Crystal & Space group & Functional & ΔH$_{f}$ [eV/atom] \\
\hline
Y6ZnGe2S14 & P3 & DFT-r2SCAN & -1.75 \\
LiCm$_{2}$HO$_{3}$ & Immm, #71 & DFT-r2SCAN & -2.64 \\
CuMgO₂ & I4₁/amd, no. 141 & DFT-r2SCAN & -1.82 \\
Y-124 (Cu$_{4}$YBa$_{2}$O$_{8}$) & - & revTPSS & -1.69 \\
HfScN$_{2}$ & R$\bar{3}$m, #166 & DFT-r2SCAN & -2.13 \\
AlGaIr$_{2}$Co$_{2}$Mn$_{2}$ & P$\bar{4}$m2, #115 & DFT-r2SCAN & -0.50 \\
ZnZrMg & P4mm, #99 & DFT-r2SCAN & -0.17 \\
MnMg$_{14}$LiO$_{16}$ & Pmmm, #47 & r²SCAN+U & -2.93 \\
NbCoPd4 & Amm2 & DFT-r2SCAN & -0.24 \\
Mg2HgZnSe4 & Pmm2 & DFT-PBEsol & -0.81 \\
Al$_{2}$CuSi & P6$_{3}$/mmc, #194 & DFT-HSE06 & 0.22 \\
BiTmSr$_{2}$O$_{6}$ & R$\bar{3}$, #148 & DFT-r2SCAN & -2.70 \\